Calculated properties

orthorhombic Ir$_{5}$Pt (Cmmm); PET-MAD-S 1.6 (machine-learned potential); bulk modulus: 277 GPa